Simulation summary

NaMg3InTe5 (P3m1) by r2SCAN+rVV10 => cell volume V (Z = 1) 318.8 Å³
α-quartz O2Si by DFT (LDA) => unit cell volume (9 atoms) 110.4 Å³